Crystal  Space group  Theory  Remark  Result
TlFeH6  R-3  GGA-PBEsol  not the ground state  unit cell volume (hexagonal axes, 24 atoms) 199.1 Å³
KAuSe  P4/nmm, #129  r²SCAN  -  unit cell volume (6 atoms) 155.3 Å³
In6TeSe3S4  P1, #1  PET-OMat-S (machine-learned potential)  -  cell volume (14 atoms) 357.5 Å³
TaCu2  Immm, #71  rVV10  -  conventional cell volume 86.50 Å³; number of formula units Z 2
Mn2Ga  I4/mmm, #139  r²SCAN  -  cell volume V 87.06 Å³; number of atoms in the cell 6; volume per atom 14.51 Å³
YCl3  P63/mcm  r²SCAN+rVV10  -  conventional cell volume 241.4 Å³; number of atoms in the cell 8; volume per atom 30.18 Å³
TaSn4S10  P-3m1  rev-vdW-DF2  -  volume of the unit cell (Z = 1) 333.4 Å³
CsRbH2Br4  I422, #97  GGA-PBEsol  -  conventional cell volume (16 atoms) 510.4 Å³
In4BSc3N8  P3m1, #156  PET-OMat-S (machine-learned potential)  -  unit cell volume 230.2 Å³; number of formula units Z 1
Pb3S2Se  P-3m1, #164  AM05  -  conventional cell volume (6 atoms) 164.0 Å³
ZrRuIrIn  F-43m  r²SCAN+rVV10  -  volume of the conventional unit cell (16 atoms) 267.7 Å³
K2Mn3O4  C2/c, #15  PBE+U  -  volume of the unit cell 590.0 Å³; number of atoms in the cell 36; volume per atom 16.39 Å³
10H-zinc(II) sulfide  -  r²SCAN  -  volume of the unit cell (20 atoms) 391.4 Å³
HfWMo2N4  P2/m  revPBE  -  unit cell volume 85.58 Å³; number of atoms in the cell 8; volume per atom 10.70 Å³
Pd2InAl3  Fmm2, #42  MACE-MPA-0 (machine-learned potential)  -  conventional cell volume 413.3 Å³; number of atoms in the cell 24
D024 TiPt3  -  GGA-PBEsol  -  volume of the conventional unit cell (16 atoms) 237.5 Å³